DFT results

| Formula | Symmetry | Functional | Result |
|---|---|---|---|
| MnCoB | #46 | HSE | cell volume V (Z = 4) 117.2 Å³ |
| InAl5As3P3 | #156 | HSE | cell volume V (12 atoms) 269.8 Å³ |
| TlCuCd2Sb2Se2S4 | #121 | r²SCAN | cell volume V 1261 Å³; number of atoms in the cell 48 |
| Fe4Al | #87 | r²SCAN | cell volume V 121.7 Å³; number of formula units Z 2 |
| CrB-type MnB | - | r²SCAN | cell volume V (8 atoms) 66.73 Å³ |
| MnFe2Ni9 | #123 | SevenNet-l3i5 (machine-learned potential) | cell volume V (12 atoms) 133.3 Å³ |
| NbTe2 | #160 | r²SCAN+D3(BJ) | cell volume V (hexagonal axes, 9 atoms) 241.9 Å³ |
| PbSiCSn | #156 | GGA-PBEsol | cell volume V (Z = 2) 182.6 Å³; volume per atom 22.83 Å³ |
| CdGa35Al3N39 | #146 | r²SCAN | cell volume V (hexagonal axes, 234 atoms) 2668 Å³ |
| Al15Si3P11 | #25 | r²SCAN | cell volume V (29 atoms) 599.1 Å³ |
| VP2 | #12 | r²SCAN | cell volume V (12 atoms) 163.4 Å³; volume per atom 13.62 Å³ |
| Y2SnSiO7 | #8 | r²SCAN | cell volume V 315.1 Å³; number of atoms in the cell 22 |